Calculated properties

[PET-MAD] tetragonal Sb1 Te1 U2 (001) (P4/mmm, no. 123): E_ads(N2, molecular) (MLIP energies and geometries) = -1.17 eV